{"formula": "CoV2S4", "sg": "C2/m", "xc": "r2SCAN+DMFT at 600 K with no U on the anions and a fixed double counting", "daylight transmittance of a 10 nm film of the metal from dynamical mean-field theory [%]": 41, "band gap in the paramagnetic state (DMFT optics) [eV]": 0.0, "optical spectral weight ratio SW_DMFT/SW_band (0.5 eV cutoff) [%]": 82, "absorption coefficient at a wavelength of 5000 nm from dynamical mean-field theory [per μm]": 20.8, "R(5000 nm) from DMFT [%]": 79, "solar absorptance αs of a planar surface (DMFT) [%]": 56.2}